Formula & Case & Functional & Compression modulus [GPa] & experimental value \\
\hline
alpha-beryllium monoxide & pressurized to 12 GPa & PET-OMAD-S (machine-learned potential) & 261 & BeO (hexagonal, P63mc) at ambient pressure: bulk modulus 224.4 GPa (from single-crystal elastic constants) \\